Computed values

Calculations on GaAlAsSb (space group P3m1) with rSCAN yield a conventional cell volume of 104.3 Å³ and a number of formula units Z of 1. Calculations on Cd₃Be₂STe₄ (space group No. 8) with DFT-r2SCAN yield a conventional cell volume (Z = 2) of 552.5 Å³. With DFT-r2SCAN, we obtain for Sc3Pd2Au (space group P4/mmm) a conventional cell volume (6 atoms) of 110.3 Å³ and a volume per atom of 18.39 Å³. Calculations on PdO₂F (space group No. 20) with HISS yield a conventional cell volume of 183.7 Å³ and a number of atoms in the cell of 16. Calculations on ScCu₂GaO₄ (scandium copper gallium oxide) (space group No. 164) with MACE-MPA-0 (machine-learned potential) yield a conventional cell volume (8 atoms) of 99.35 Å³. With HSEsol, we obtain for MgZn₃Se₄ (magnesium zinc selenide) (space group No. 121) a conventional cell volume of 371.0 Å³, a number of formula units Z of 2 and a volume per atom of 23.19 Å³. With rev-vdW-DF2, we obtain for Rb₃ReNCl₅ (space group No. 1) a conventional cell volume of 281.1 Å³ and a number of formula units Z of 1. Calculations on intermetallic Pt₂Tl₃ (space group No. 167) with DFT-r2SCAN yield a conventional cell volume (hexagonal axes) of 746.1 Å³ and a number of atoms in the cell of 30. With DFT-PBE, we obtain for Tb₂NdMn₁₁B₄ (terbium neodymium manganese boride) (space group No. 191) a conventional cell volume (Z = 1) of 237.6 Å³. Calculations on Cd₂In₃Sn₃O₁₂ (cadmium indium tin oxide) (space group No. 146) with DFT-PBEsol yield a conventional cell volume (hexagonal axes) of 777.6 Å³, a number of formula units Z of 3 and a volume per atom of 12.96 Å³. Calculations on pyrite-type OsS₂ (space group No. 205) with DFT-r2SCAN yield a conventional cell volume (12 atoms) of 179.3 Å³. With DFT-PBEsol, we obtain for Ca₃CSe (space group No. 221) a conventional cell volume (Z = 1) of 117.0 Å³ and a volume per atom of 23.40 Å³. Calculations on KCuAl₂Cl₈ (potassium copper aluminum chloride) (space group No. 148) with r2SCAN+rVV10 yield a conventional cell volume (hexagonal axes) of 862.2 Å³ and a number of formula units Z of 3. With DFT-r2SCAN, we obtain for NbMoSi₂N₅ (space group No. 160) a conventional cell volume (hexagonal axes) of 285.1 Å³ and a number of atoms in the cell of 27. With DFT-HSE06, we obtain for SrCu₂O₂ (strontium copper oxide) (space group No. 141) a conventional cell volume (Z = 4) of 297.2 Å³. With PET-OMat-S (machine-learned potential), we obtain for Hf3Zr3C2N4 (space group Pm) a conventional cell volume of 146.6 Å³ and a number of atoms in the cell of 12. Calculations on Y₄Ga₂O₉ (yttrium gallium oxide) (space group No. 14) with DFT-r2SCAN yield a conventional cell volume of 834.0 Å³ and a number of formula units Z of 4. Calculations on NdBi₁₅SbOSe₁₀ (space group No. 6) with r2SCAN+rVV10 yield a conventional cell volume (28 atoms) of 860.4 Å³. Calculations on Bi3Mg2Sb3O14 (space group P1) with DFT-r2SCAN yield a conventional cell volume of 285.3 Å³ and a number of atoms in the cell of 22. Calculations on MgHg2Zn2Te5 (space group F222) with DFT-HSE06 yield a conventional cell volume of 1296 Å³ and a number of atoms in the cell of 40. Calculations on TlBiGeTe₃ (space group No. 164) with r2SCAN+rVV10 yield a conventional cell volume of 383.6 Å³ and a number of formula units Z of 2. With PET-OMAD-S (machine-learned potential), we obtain for SrSiSb (space group R3) a conventional cell volume (hexagonal axes, 36 atoms) of 1051 Å³. With DFT-r2SCAN, we obtain for Na₂Cu₂SSe (space group No. 38) a conventional cell volume of 274.0 Å³ and a number of formula units Z of 2. Calculations on K₂TaNbO₆ (potassium tantalum niobium oxide) (space group No. 107) with r2SCAN-L yield a conventional cell volume of 257.7 Å³ and a number of atoms in the cell of 20. Calculations on Sc3Ir2Zn (space group P4/mmm) with DFT (LDA) yield a conventional cell volume (Z = 1) of 97.99 Å³. Calculations on LaNiO3 (space group R-3c) with DFT-PBEsol yield a conventional cell volume (hexagonal axes, Z = 6) of 328.2 Å³. With DFT-PBEsol, we obtain for FeSi4As3P (space group P1) a conventional cell volume (9 atoms) of 153.6 Å³ and a volume per atom of 17.07 Å³. With PET-OMAD-S (machine-learned potential), we obtain for RuC₂ (ruthenium carbide) (space group No. 59) a conventional cell volume (Z = 2) of 57.70 Å³ and a volume per atom of 9.617 Å³. With DFT-r2SCAN, we obtain for Ag₄Se (silver selenide) (space group No. 87) a conventional cell volume of 183.2 Å³, a number of formula units Z of 2 and a volume per atom of 18.32 Å³. With MACE-MPA-0 (machine-learned potential), we obtain for TiPdCoGa (space group F-43m) a conventional cell volume of 220.1 Å³ and a number of atoms in the cell of 16. With DFT-PBEsol, we obtain for intermetallic La₃CuNi (space group No. 63) a conventional cell volume (Z = 4) of 492.5 Å³. Calculations on RbLiZn3O4 (space group Cm) with r2SCANh yield a conventional cell volume (18 atoms) of 225.5 Å³.